Computed values

As1 Ca1 Cl1 O2 (P2_1/m) by r2SCAN with independent particles and HSE06's gap, at long wavelengths -> long-wave birefringence by independent particles 0.157, long-wave refractive index by independent particles 1.87
Al2 P1 Sb1 (P3m1) by PBEsol -> lattice constant a 4.095 Å, lattice constant c 6.772 Å, density 3.490 g/cm³, mean distance to the nearest neighbour 2.452 Å, shortest distance from Al to its first shell of neighbours 2.379 Å, longest distance from Al to its first shell of neighbours 2.663 Å